At the HSE (33% exact exchange) defect energies in mass action level, ZnTe with 10% CdTe, doped with 10^19 cm⁻³ P, grown at 950 °C with anion share 0.15 and 10^0 bar of hydrogen, annealed at 400 °C shows a log10 of the hole concentration in cm⁻³ of 18.99, a log10 of the compensating charge density in e/cm³ of 17.43 and a chemical potential excess over saturation of -0.268 eV.
According to VASP (PBEsol), SiGe:Ga (10% Ge, N_Ga = 10^15.2 cm⁻³, T_growth = 425 °C) has a log10 of the hole concentration in cm⁻³ of 16.50 and an acceptor ionization energy of 0.0334 eV.
At the VASP (PBEsol with hybrid band edges) level, Si, doped with 10^20.22 cm⁻³ Ga, grown at 600 °C shows a log10 of the hole concentration in cm⁻³ of 20.17, an acceptor ionization energy of 0.0431 eV and a chemical potential excess over saturation of 0.601 eV.
According to VASP (PBEsol with hybrid band edges), Ge, doped with 10^20.55 cm⁻³ Ga, grown at 900 °C has a log10 of the hole concentration in cm⁻³ of 20.55 and an acceptor ionization energy of 0.00817 eV.
At the VASP (PBEsol) level, ZnSe doped to 10^15.5 cm⁻³ with lithium, grown at 800 °C in 10^0 bar of hydrogen with the anion chemical potential a fraction 0.55 of the way from the anion-poor to the anion-rich limit, and subsequently annealed at 450 °C shows a log10 of the hole concentration in cm⁻³ of 15.95, a log10 of the compensating charge density in e/cm³ of 13.14, a log10 of the solubility limit in cm⁻³ of 20.36 and a chemical potential excess over saturation of -1.15 eV.
At the VASP (PBEsol with hybrid band edges) level, calcium-doped CuScO2 with a dopant concentration of 10^19.4 cm⁻³, annealed at 400 °C after growth at 1100 °C, an anion share of 0, a copper share of 1 and a hydrogen partial pressure of 10^−1 bar (remark: hydrogen from H2 or its compound with the anion, whichever gives it the lower chemical potential) shows a log10 of the hole concentration in cm⁻³ of 18.22 and a chemical potential excess over saturation of -0.181 eV.
According to VASP (PBEsol with hybrid band edges), MoSe2, doped with 10^16 cm⁻³ Nb, grown at 1025 °C with anion share 0.6 has a log10 of the hole concentration in cm⁻³ of 15.89, an acceptor ionization energy of 0.147 eV, a log10 of the solubility limit in cm⁻³ of 20.69 and a chemical potential excess over saturation of -1.80 eV.
According to VASP (PBEsol), WSe2 with 5% WS2, doped with 10^20.61 cm⁻³ Ta, grown at 1100 °C with anion share 0.8 has a log10 of the hole concentration in cm⁻³ of 20.61, an acceptor ionization energy of 0.0804 eV and a chemical potential excess over saturation of -0.316 eV.
According to VASP (PBEsol with hybrid band edges), a 4H-SiC crystal grown in hydrogen (10^−1 bar, 1700 °C, anion share 1) with Al incorporated at 10^18.3 cm⁻³ and then heat-treated at 1200 °C (remark: hydrogen from H2 or its compound with the anion, whichever gives it the lower chemical potential) has a log10 of the hole concentration in cm⁻³ of 16.09, an acceptor ionization energy of 0.354 eV, a log10 of the compensating charge density in e/cm³ of 13.82, a log10 of the solubility limit in cm⁻³ of 19.64 and a chemical potential excess over saturation of -0.941 eV.
According to our DFT code (r2SCAN), GaAs with 50% GaP, doped with 10^18.75 cm⁻³ Be, grown at 850 °C with anion share 0.5 has a log10 of the hole concentration in cm⁻³ of 18.75 and a chemical potential excess over saturation of -0.773 eV.
At the DFT code (r2SCAN) level, MoS2:Nb (N_Nb = 10^19 cm⁻³, T_growth = 480 °C, anion share = 0) shows a log10 of the hole concentration in cm⁻³ of 18.46, an acceptor ionization energy of 0.0980 eV and a chemical potential excess over saturation of -0.115 eV.
At the DFT code (r2SCAN) level, GaAs, doped with 10^18 cm⁻³ Ge, grown at 800 °C with anion share 0 and 10^−3.5 bar of hydrogen, annealed at 350 °C shows a log10 of the hole concentration in cm⁻³ of 17.91, an acceptor ionization energy of 0.0323 eV, a log10 of the compensating charge density in e/cm³ of 12.17 and a chemical potential excess over saturation of -0.920 eV.